When VPt [P4/mmm] is calculated with LDA, the cell volume V (Z = 1) is 26.95 Å³ and the volume per atom is 13.47 Å³.

When SrSi2 [P4132] is calculated with PBEsol, the cell volume V is 274.3 Å³ and the number of formula units Z is 4.

When ZrPd2P2 [P-3m1] is calculated with LDA, the cell volume V is 79.44 Å³ and the number of atoms in the cell is 5.

We ran r²SCAN on TlInZnSiTe4 [I222, no. 23] and found that its cell volume V is 495.1 Å³ and its number of atoms in the cell is 16.